First-principles data

Cu3 Ga2 In3 P2 S6 (space group I-42m), light: 638, lifetime: 1, gap: HSE06, bands: semilocal
functional: HSE06, with r2SCAN's spin-orbit correction
calculated band gap E_g in the photovoltaic cell: 1.59 eV

Br1 I2 O1 Ta1 (space group Cm), light: lamp, lifetime: 1, gap: HSE06, bands: semilocal
functional: HSE06, with r2SCAN's spin-orbit correction
calculated band gap E_g in the photovoltaic cell: 1.88 eV